Simulation summary

Ba3SrBi2S (No. 71) was studied in HSE06, where its calculated band gap equals 1.04 eV. Within r²SCAN, NaPtO3 (No. 148) is found to have an atomic volume of 12.6 Å³ per atom. La2Ag3Sn2 (No. 12) was studied in r²SCAN, where its mean imaginary part of the interband dielectric function from 800 to 2500 nm equals 27. Within r²SCAN, Ho2Mo2C3 (No. 12) is found to have a C11 of 296 GPa, a C12 of 107 GPa, a C13 of 126 GPa, a C22 of 298 GPa, a C23 of 65.4 GPa and a C33 of 372 GPa. Within r²SCAN, MnFe2Co3(001) surface (No. 123) is found to have an oxygen adsorption energy calculated with the r²SCAN functional of -1.33 eV, a nitrogen adsorption energy calculated with the r²SCAN functional of -1.39 eV and a r²SCAN adsorption energy difference ΔE_N* − ΔE_O* of -0.057 eV. Within r2SCAN+rVV10, the 121Sb Mössbauer spectrum of Rb2In2Sb2O (C2/m) is found to have an isomer shift (IS) at the Sb site relative to InSb of -0.16 mm/s, a Mössbauer quadrupole coupling of antimony of 3.45 mm/s, a Vzz at the Sb nucleus of -7.88 ×10²¹ V/m² and an electric field gradient asymmetry η at the antimony nucleus of 0.77. Within PBEsol, Pd7Ge4 (Imm2) is found to have a ΔHf of -0.50 eV/atom. Sc2Cu6Ge (C2/m) was studied in PBEsol, where its N(E) within ~0.2 eV of EF equals 0.534 states/eV per atom. Within r2SCAN+U, Na3Ni3AsO8 (No. 2) is found to have an average QTAIM atomic volume of Na of 7.9 Å^3, an average QTAIM atomic volume of Ni of 8.3 Å^3, an average QTAIM atomic volume of As of 6.0 Å^3 and an average QTAIM atomic volume of O of 13.1 Å^3. Within r2SCAN+rVV10, Lu2O3 (110) covered by Cs2SnCl6 (110) is found to have an ideal work of separation (W_sep) of 0.33 J m⁻², a shortest nearest-neighbour distance across the interface of 2.67 angstrom and an interface dipole potential step ΔV of 0.31 eV. Sr2Mn2SnO8 (No. 12) (600 K) was studied in r2SCAN+U, where its lattice thermal conductivity (kL) equals 5.3 W m⁻¹ K⁻¹, its phonon thermal conductivity of the isotopically pure crystal equals 5.3 W m⁻¹ K⁻¹, its lattice thermal conductivity κL for 100 nm grains equals 3.9 W m⁻¹ K⁻¹, its thermal diffusivity due to phonons equals 1.9 mm²/s, its heat capacity at constant volume (Cv) equals 2.87 MJ/(m³ K) and its heat-capacity-weighted anharmonic phonon linewidth as a percentage of frequency equals 2.6. GaCrV3Se8 (No. 160) (600 K) was studied in r²SCAN, where its lattice thermal conductivity (kL) equals 2.9 W m⁻¹ K⁻¹, its phonon thermal conductivity of the isotopically pure crystal equals 2.9 W m⁻¹ K⁻¹, its lattice thermal conductivity κL for 100 nm grains equals 1.9 W m⁻¹ K⁻¹, its thermal diffusivity due to phonons equals 1.5 mm²/s, its heat capacity at constant volume (Cv) equals 1.91 MJ/(m³ K) and its heat-capacity-weighted anharmonic phonon linewidth as a percentage of frequency equals 2.6. B2CS (No. 122) was studied in r²SCAN, where its effective e33 along the optimum direction equals 0.99 C/m², its maximum longitudinal piezoelectric strain coefficient equals 2.0 pC/N, its largest shear piezoelectric modulus d equals 3.5 pC/N, its absolute value of the hydrostatic piezoelectric charge coefficient equals 0.0 pC/N, its highest longitudinal piezoelectric coefficient g equals 24.5 mV m/N and its largest electromechanical coupling k_t² equals 2.2 %. Zr2Sn (No. 140) was studied in PET-MAD-S 1.6 (machine-learned potential), where its C44 equals 70.47 GPa, its polycrystalline Poisson's ratio ν (Hill average) equals 0.249, its isotropic aggregate VP equals 4.992 km s⁻¹, its transverse elastic wave velocity in the polycrystal equals 2.886 km s⁻¹ and its Debye temperature (elastic) equals 335.6 K. RbCuZnSe2 (No. 67) was studied in r2SCAN+rVV10, where its electron band mass equals 0.30 mₑ. Sc2Ga2Te (No. 166) was studied in r²SCAN, where its Vzz at the Sc nucleus equals 0.49 ×10²¹ V/m², its electric field gradient asymmetry η at the scandium nucleus equals 0.00, its abs(CQ) for Sc equals 2.61 MHz, its highest nuclear quadrupole resonance frequency of scandium equals 0.559 MHz, its Vzz at the Ga nucleus equals 0.69 ×10²¹ V/m² and its electric field gradient asymmetry η at the gallium nucleus equals 0.00. Within evGW0@r2SCAN, GaNbF8 (Amm2) (on the lattice of InNbF8) is found to have an energy at which optical absorption first reaches 10 per micrometre of 9.377 eV, a reflectance (589 nm) of 3.816 %, an index of refraction at 589 nm of 1.486, a 589 nm extinction coefficient of 0.000, an index of refraction at 193 nm of 1.568 and a 193 nm extinction coefficient of 0.000. Y4ZnSb (No. 216) was studied in r²SCAN, where its magnetization M equals 0.21 Bohr magnetons per atom. Within PBEsol, LaYCo2 (Amm2) is found to have a N(E) within ~0.2 eV of EF of 0.811 states/eV per atom, a Fermi velocity averaged over the Fermi surface of 1.669 10⁵ m/s, a Voigt–Reuss–Hill shear modulus of 20.13 GPa, a Hill-averaged Young's modulus of 54.31 GPa, a polycrystalline Poisson's ratio ν (Hill average) of 0.349 and an isotropic aggregate VP of 3.489 km s⁻¹. Within r²SCAN, LaFe2Al8(010) surface (No. 55) (outermost layer Al, subsurface LaAl) is found to have a work function Φ of 4.15 eV. Within r2SCAN+rVV10, the (110) surface of Ga2SiTe (I-42d) (ending in Ga over SiTe) is found to have a surface formation energy of 0.81 J m⁻². Within r²SCAN, BaSnGe (No. 62) is found to have a B0 of 29 GPa. Y4SnTe2Se (No. 10) was studied in r2SCAN+rVV10, where its reflectivity (450 nm) equals 32 %, its reflectivity (550 nm) equals 32 %, its reflectivity (633 nm) equals 31 % and its reflectivity (650 nm) equals 31 %. Hole-type charge carriers in Ca3(BO3)P (No. 194) was studied in r2SCAN + SOC, where its highest power factor normalised by the relaxation time at 300 K equals 40 ×10¹⁰ W/(m K² s), its highest power factor normalised by the relaxation time at 600 K equals 58 ×10¹⁰ W/(m K² s) and its highest power factor normalised by the relaxation time at 900 K equals 67 ×10¹⁰ W/(m K² s).